LaTa2SbO9 (Cmcm, orthorhombic)
functional: r2SCAN+D4
total magnetization per formula unit: 0.00 μB

CaOsSiO5 (C2/c)
functional: r²SCAN
magnetic moment per formula unit: 0.00 μB

Au2InGa2 (P-3m1)
functional: r2SCAN+rVV10
total magnetic moment: 0.00 μB per formula unit

Y2PdMn3In4 (P-4m2, tetragonal)
functional: HSE12
remark: another spin order may be lower
net magnetic moment: 12.92 μB per formula unit